C18H15CrNO3 (P-1)
functional: r2SCAN+rVV10
magnitude of the Cr quadrupole coupling constant: 12.8 MHz
maximum chromium nuclear quadrupole resonance (NQR) frequency: 6.40 MHz

Ca1 Mn2 P2(101) slab (I4/mmm), top layer P, then Mn
functional: r²SCAN
sphere-integrated magnetisation of the outermost manganese atoms: 3.85 μ_B

C10H8N2S (P-1)
functional: r2SCAN+rVV10 shifted to the HSE06 gap
refractive index at 589 nm nearly normal to the ac plane: 1.70
589 nm refractive index along an indicatrix axis inclined at 5° to a: 1.95
n (λ = 589 nm, E at 17° to c): 2.14

MgTe (F-43m), (100) surface, ending in half a plane of Mg over Te
functional: r2SCAN+rVV10
theoretical band gap at the surface: 2.19 eV

Ba1 Ca1 O6 Sr1 W1 (P-1)
functional: r²SCAN
Vzz(Ba): -2.78 ×10²¹ V/m²
EFG asymmetry parameter η at the Ba site: 0.82
magnitude of the Ba quadrupole coupling constant: 15.9 MHz
maximum barium nuclear quadrupole resonance (NQR) frequency: 8.79 MHz
Vzz(Sr): -6.40 ×10²¹ V/m²
EFG asymmetry parameter η at the Sr site: 0.34

O9 Tl1 U3 (Cmmm)
functional: r2SCAN+U
electron effective mass for density of states calculations: 13 m0
CB effective density of states at 300 K: 1.2e+21 per cm³
spacing of the two lowest conduction bands in the spin channel of the CBM: 0.00 eV
hole DOS effective mass: 27 m0
effective density of states in the valence band at 300 K: 3.5e+21 per cm³
separation of the two highest valence bands in the VBM spin channel: 0.82 eV

Bi1 In2 Sb1 (I-42d)
functional: r2SCAN+rVV10
B0: 42 GPa

Sr5SeS4 (C2/m), N on Se's site, in the growth that favours it most
functional: r2SCAN+rVV10 with HSE06 band edges
formation energy at the VBM for charge state +1: 0.82 eV
formation energy at the VBM for charge state 0: 1.43 eV
formation energy at the VBM for charge state -1: 3.11 eV

O9 Sr3 Te2 (P63/mmc)
functional: r²SCAN
cell volume per atom: 14 Å³/atom

Pd6 Ta1 Ti1 (P4/mmm)
functional: r²SCAN
largest sphere-integrated spin magnetic moment: 0.76 μ_B

In1 La2 Sc1 (I4/mmm)
functional: r²SCAN
resistivity × MFP, worst axis: 19.0 ×10⁻¹⁶ Ω m²

Al1 Ga1 Se4 Zn1 (I-4)
functional: r2SCAN + SOC
r2SCAN+SOC band gap: 2.43 eV

Sb3 Sc4 (I-43d)
functional: r2SCAN+rVV10
magnetic moment per atom: 0.4 μB per atom

NbTiW4CN5 (Pm)
functional: HSE06
N(E) within ~0.4 eV of EF: 0.250 states/eV per atom

BiNi2BP2O10 (P21/m), at 600 K
functional: r2SCAN+U
wavenumber below which vibrational modes carry 50% of the heat current: 52 cm⁻¹
wavenumber below which vibrational modes carry 90% of the heat current: 285 cm⁻¹

Al2 Ge1 Si1 Te6 (Cm)
functional: rVV10
cell volume per atom: 30 Å³/atom

H1 Ho1 O12 P4 (P21/c)
functional: r²SCAN
elastic stiffness constant C11: 112 GPa
elastic stiffness constant C12: 12.3 GPa
elastic stiffness constant C13: 25.5 GPa
elastic stiffness constant C22: 76.6 GPa
elastic stiffness constant C23: 15.3 GPa
elastic stiffness constant C33: 69.4 GPa

Br1 Cs3 O4 S1 (P-43m)
functional: SevenNet-l3i5 (machine-learned potential)
remark: without LO-TO splitting
highest optical phonon frequency at Γ: 984 cm⁻¹

amorphous Ge-Te-Sb (37 at.% Te and 18 at.% Sb, balance Ge)
functional: r2SCAN+rVV10
remark: a learned potential made the glass
volumetric mass density: 5.60 g/cm^3

Cu2 F6 H3 (C2/c)
functional: r2SCAN+U
energy above the convex hull: 66 meV atom⁻¹
crystal density: 3.18 g/cm^3

zinc-blende CdTe (F-43m), P on Te's site next to P on Te's site
functional: HSE06
remark: a lower state of P_Te–P_Te(+1) may be missing
(+/2+) charge transition level above the VBM: 0.17 eV
(+/2+) charge transition level below the CBM: 1.34 eV
(2−/+) charge transition level above the VBM: 0.55 eV
(2−/+) charge transition level below the CBM: 0.96 eV

Cu1 Ir8(110) slab (I4/mmm), 11.4 Å film
functional: r²SCAN
work function Φ: 5.6 eV

BaH2 (P63/mmc), electrons
functional: r2SCAN + SOC
thermoelectric power at 900 K and a carrier density of 1e+18 cm⁻³: -657 μV K⁻¹
thermoelectric power at 900 K and a carrier density of 1e+19 cm⁻³: -459 μV K⁻¹
thermoelectric power at 900 K and a carrier density of 1e+20 cm⁻³: -265 μV K⁻¹
thermoelectric power at 900 K and a carrier density of 1e+21 cm⁻³: -103 μV K⁻¹

Cl6 Ni1 Tc1 (P-31m)
functional: HSE06
magnitude of the largest Tc magnetic moment within atomic spheres: 2.12 μ_B
magnitude of the largest Ni magnetic moment within atomic spheres: 1.66 μ_B

Ba1 Bi2 O1 Sr3(107) slab (I4mm), top layer Bi, then Sr (out of SrO) and Sr, from the bulk band edges
functional: HSE06
CBM depth below vacuum: 2.9 eV

Al1 B4 Mn2 W1 (Pmmm)
functional: PBEsol
N(E) within ~0.2 eV of EF: 0.447 states/eV per atom
spin polarization P close to the Fermi level: 20.04 %
GH: 160.5 GPa
VRH-averaged elastic modulus E: 394.6 GPa
largest on-site spin moment: 1.136 μ_B
Poisson's ratio νH in the Hill approximation: 0.230

Ge1 Se3 Sr2 (C2/c)
functional: r2SCAN+rVV10
electron effective mass for density of states calculations: 1.6 m0
CB effective density of states at 300 K: 5.3e+19 per cm³
ΔE to next CB: 0.00 eV
effective mass of a hole (m*h): 1.7 m0
hole DOS effective mass: 3.4 m0
effective density of states in the valence band at 300 K: 1.6e+20 per cm³

Au1 F8 Pd2 (C2/m)
functional: r2SCAN and HSE06
high-frequency dielectric constant: 4.52
ionic dielectric constant: 2.21
refractive index (RI): 2.13
birefringence: 0.242
R (below Eg): 0.130
electronic polarizability αe: 20.3 Å³ per formula unit

C11H15N3O3 (P-1)
functional: r2SCAN+rVV10
mean Bader atomic volume of carbon: 8.5 Å³
mean Bader atomic volume of hydrogen: 5.8 Å³
mean Bader atomic volume of oxygen: 17.0 Å³
mean Bader atomic volume of nitrogen: 15.7 Å³

Rh1 Ru1 Ti4 (P4/mmm)
functional: WC
cell volume per atom: 15 Å³/atom

Cs1 F2 H1 O6 S2 (C2/c), valence-band holes
functional: HSE06 + SOC
remark: The holes are so heavy that they may hop rather than move in bands, which the calculation assumes
thermoelectric power at 300 K and a carrier density of 1e+18 cm⁻³: 749 μV K⁻¹
thermoelectric power at 300 K and a carrier density of 1e+19 cm⁻³: 550 μV K⁻¹
thermoelectric power at 300 K and a carrier density of 1e+20 cm⁻³: 351 μV K⁻¹
thermoelectric power at 300 K and a carrier density of 1e+21 cm⁻³: 149 μV K⁻¹

Al1 N1, V(N)-mediated S(N) diffusion, 2+ charge state
functional: RPA+ on HSE06's orbitals
remark: The guest and the vacancy have formal charges of one sign, so they may repel, and be kept together only by the definition; The program warned of gap_may_close; this method missed its lab check
diffusion barrier in the (0 0 1) plane: 4.84 eV